First-principles data

Task: estimate the DFT-r2SCAN result for Ti$_2$W [P$\bar{3}$m1, No. 164].
Answer: volume of the unit cell 48.96 Å³ and number of atoms in the cell 3

Task: estimate the r²SCAN+U result for monoclinic copper niobate.
Answer: unit cell volume (Z = 4) 411.5 Å³

Task: estimate the r²SCAN+rVV10 result for CsKHI$_3$ [Cmcm, No. 63].
Answer: cell volume V 1049 Å³ and number of atoms in the cell 24

Task: estimate the r²SCAN+rVV10 result for Nd$_2$Tb$_4$O$_8$(O$_2$) [P2/m, No. 10].
Answer: unit cell volume (32 atoms) 446.1 Å³

Q: What does DFT (LDA) give for Ge$_3$Si [R3m, No. 160]?
A: The unit cell volume (hexagonal axes, 12 atoms) is 259.2 Å³ and the volume per atom is 21.60 Å³.

Task: estimate the DFT-r2SCAN result for Ti$_4$GaGe [Pmma, No. 51].
Answer: volume of the conventional unit cell 189.2 Å³, number of atoms in the cell 12 and volume per atom 15.77 Å³

Task: estimate the DFT-PBE result for TiCu [R$\bar{3}$m, No. 166].
Answer: volume of the unit cell (hexagonal axes) 87.66 Å³ and number of formula units Z 3

Task: estimate the PET-OMAD-S (machine-learned potential) result for tetraindium tritelluride [R$\bar{3}$m, No. 166].
Answer: unit-cell volume (hexagonal axes) 612.5 Å³ and number of formula units Z 3

Q: What does DFT-r2SCAN give for Li8Be5(BO3)6 [P-1]?
A: The volume of the conventional unit cell (74 atoms) is 623.8 Å³.

Task: estimate the DFT-r2SCAN result for Lu$_2$PdN$_2$ [P4/nmm, No. 129].
Answer: volume of the conventional unit cell (Z = 2) 138.7 Å³

Q: What does DFT-PBEsol give for K$_2$PtC$_2$ [P$\bar{3}$m1, No. 164]?
A: The conventional cell volume (Z = 1) is 115.9 Å³.

Task: estimate the r²SCAN+rVV10 result for Ge$_4$AsPS$_4$ [C2/m, No. 12].
Answer: cell volume V (40 atoms) 860.4 Å³ and volume per atom 21.51 Å³

Task: estimate the PET-OMATPES (a learned potential that was trained on r²SCAN), at its own relaxed structure and not DFT's result for TlCl [Pm-3m].
Answer: volume of the conventional unit cell 56.50 Å³ and number of formula units Z 1

Task: estimate the DFT-r2SCAN result for Li$_2$AlV$_3$S$_8$ [C2/m, No. 12].
Answer: unit cell volume (28 atoms) 490.6 Å³ and volume per atom 17.52 Å³

Task: estimate the r²SCAN+rVV10 result for thallium tetrathiophosphate [P$\bar{4}$2$_1$c, No. 114].
Answer: volume of the unit cell (16 atoms) 428.8 Å³ and volume per atom 26.80 Å³

Q: What does HISS give for TiTaAl$_2$ [P2/m, No. 10]?
A: The volume of the unit cell (Z = 1) is 67.26 Å³.

Task: estimate the DFT-HSE06 result for ThTiO$_4$ [I4$_1$/a, No. 88].
Answer: cell volume V (Z = 4) 311.5 Å³ and volume per atom 12.98 Å³

Task: estimate the vdW-DF3-opt2 result for HgSnAs$_2$ [I$\bar{4}$2d, No. 122].
Answer: cell volume 465.7 Å³ and number of atoms in the cell 16

Task: estimate the RPBE result for La$_2$AgZnSb$_4$ [P$\bar{4}$m2, No. 115].
Answer: unit-cell volume (Z = 1) 223.2 Å³ and volume per atom 27.90 Å³

Q: What does DFT-r2SCAN give for Sc$_6$AsS$_3$ [P2$_1$/m, No. 11]?
A: The cell volume V (20 atoms) is 393.4 Å³.

Task: estimate the DFT-r2SCAN result for Hf4V3Fe3W2 [R-3m].
Answer: cell volume V (hexagonal axes) 1153 Å³ and number of formula units Z 6

Task: estimate the DFT-PBE result for Pt4SiGe [Cmmm].
Answer: cell volume (12 atoms) 197.2 Å³ and volume per atom 16.44 Å³

Q: What does DFT-r2SCAN give for tellurium trioxide [P4$_1$2$_1$2, No. 92]?
A: The unit-cell volume (Z = 4) is 239.5 Å³.

Q: What does DFT-PBE give for chalcopyrite silver thiogallate [I$\bar{4}$2d, No. 122]?
A: The conventional cell volume (Z = 4) is 354.1 Å³ and the volume per atom is 22.13 Å³.